* C6H7NO3S in P21/c: r2SCAN+rVV10 E_f -0.41 eV atom⁻¹
* CuAmBr6 in C2/m: r2SCAN+rVV10 E_f -0.98 eV atom⁻¹
* CrGeSe4 in C2/m: r2SCAN+rVV10 E_f -0.41 eV atom⁻¹
* BaPdP in P2_13: r²SCAN E_f -1.11 eV atom⁻¹
* C18H12Fe2O7S in P-1: r2SCAN+rVV10 E_f -0.28 eV atom⁻¹
* ScFeZn11 in C2/m: r²SCAN E_f -0.13 eV atom⁻¹
* VNO2F6 in Cmmm: rVV10 E_f -1.96 eV atom⁻¹
* InNb2O6 in P4_2/mnm: r²SCAN E_f -2.54 eV atom⁻¹
* Ta2Fe in I4/mmm: r²SCAN E_f -0.04 eV atom⁻¹
* Cs2NaCo(CN)6 in P2_1/c: r²SCAN E_f -0.25 eV atom⁻¹
* Au5CdSi in P4/mmm: r²SCAN E_f -0.09 eV atom⁻¹
* Y2NiIn8 in P4/mmm: r²SCAN E_f -0.44 eV atom⁻¹
* C14H14O4 in P2_1: r2SCAN+rVV10 E_f -0.23 eV atom⁻¹
* Hf4CoSi in P4/mcc: r²SCAN E_f -0.45 eV atom⁻¹
* K3TcO5 in P3_121: r²SCAN E_f -1.81 eV atom⁻¹
* ordered PbZr0.5Ti0.5O3 in P4/mmm: MACE-MPA-0 (machine-learned potential) E_f -2.47 eV atom⁻¹
* MgAuCuSn in F-43m: HSE E_f -0.18 eV atom⁻¹
* Cu2ZnSbS4 in I-42m: r²SCAN E_f -0.40 eV atom⁻¹
* Ta2Te in P4/nmm: vdW-DF-cx E_f -0.22 eV atom⁻¹
* Ba2AgAu4Sb3 in P-4m2: PBEsol+D3(BJ) E_f -0.59 eV atom⁻¹
* Sr2OsN4 in P2_1/m: r²SCAN E_f -0.62 eV atom⁻¹
* Mn2Au2Te in P4/nmm: r2SCAN+rVV10 E_f -0.37 eV atom⁻¹
* SiCoGe in Pnma: MACE-MPA-0 (machine-learned potential) E_f -0.12 eV atom⁻¹
* Hf3ScZn2Al6 in R3m: r²SCAN E_f -0.49 eV atom⁻¹